First-principles data

Task: estimate the r2SCAN result for Li2MgHf2N4 in Pm.
Answer: unit-cell volume (9 atoms) 99.18 Å³

Q: What does PET-OMAD-S (machine-learned potential) give for SrAgCuSi2 in F222?
A: The unit-cell volume (20 atoms) is 364.8 Å³.

Task: estimate the r2SCAN result for ordered Ba1.5Sr7.5Ni in No. 160.
Answer: unit-cell volume (hexagonal axes, 60 atoms) 3151 Å³ and volume per atom 52.52 Å³

Q: What does PET-OMAD-S (machine-learned potential) give for Zn2IrMg2 in No. 15?
A: The unit-cell volume (20 atoms) is 306.6 Å³.

Task: estimate the PBE+D3(BJ) result for HfS2 in P63mc.
Answer: unit-cell volume (Z = 2) 131.0 Å³

Task: estimate the r2SCAN result for Sc3HfC2S2 in P3m1.
Answer: unit-cell volume 121.6 Å³ and number of formula units Z 1

Task: estimate the rev-vdW-DF2 result for HfSSe in No. 156.
Answer: unit-cell volume (3 atoms) 70.14 Å³ and volume per atom 23.38 Å³

Task: estimate the PBEsol result for GaYN2 in No. 141.
Answer: unit-cell volume (Z = 4) 196.0 Å³

Q: What does PBEsol+D3(BJ)-ATM give for MoWS2Se2 in No. 187?
A: The unit-cell volume is 106.0 Å³, the number of formula units Z is 1 and the volume per atom is 17.67 Å³.

Q: What does PBE give for TlSiBO4 in R-3?
A: The unit-cell volume (hexagonal axes) is 673.7 Å³, the number of formula units Z is 6 and the volume per atom is 16.04 Å³.

Task: estimate the LDA result for cubic TiSrO3 in No. 221.
Answer: unit-cell volume (Z = 1) 57.60 Å³

Q: What does MACE-MPA-0 (machine-learned potential) give for Ni6Mn5Si in No. 71?
A: The unit-cell volume (24 atoms) is 294.4 Å³.

Task: estimate the r2SCAN result for K3Cu2F7 in I4/mmm.
Answer: unit-cell volume (24 atoms) 340.8 Å³ and volume per atom 14.20 Å³

Q: What does rSCAN give for ZnSe?
A: The unit-cell volume is 180.9 Å³, the number of atoms in the cell is 8 and the volume per atom is 22.61 Å³.

Task: estimate the r2SCAN+rVV10 result for MgCoRuTa in No. 216.
Answer: unit-cell volume (16 atoms) 225.7 Å³

Q: What does r2SCAN give for AuSbO4 in No. 15?
A: The unit-cell volume (24 atoms) is 395.9 Å³ and the volume per atom is 16.49 Å³.

Task: estimate the r2SCAN result for CuLa4Li3O4Te4 in No. 111.
Answer: unit-cell volume 340.8 Å³ and number of formula units Z 1

Q: What does r2SCAN+U give for Ti7GaF24 in No. 2?
A: The unit-cell volume is 430.7 Å³, the number of formula units Z is 1 and the volume per atom is 13.46 Å³.

Q: What does PBEsol give for Ta2AlC in Cm?
A: The unit-cell volume is 113.0 Å³ and the number of atoms in the cell is 8.

Q: What does HSEsol give for AuPtAg10 in No. 69?
A: The unit-cell volume (48 atoms) is 797.3 Å³.

Q: What does MEAM (force field) give for FeCoNi in I4mm?
A: The unit-cell volume (Z = 2) is 68.04 Å³.

Task: estimate the r2SCAN result for SnSiGe3 in No. 12.
Answer: unit-cell volume 487.6 Å³ and number of formula units Z 4

Q: What does r2SCAN give for SnCdSeTe in P4/mmm?
A: The unit-cell volume (4 atoms) is 110.4 Å³.

Task: estimate the revPBE0 result for SnGe2SiSeS7 in P1.
Answer: unit-cell volume 323.0 Å³ and number of formula units Z 1